## beta-ZrSi in Cmcm
r2SCAN meta-GGA results
longest distance from Si to its first shell of neighbours: 2.915 Å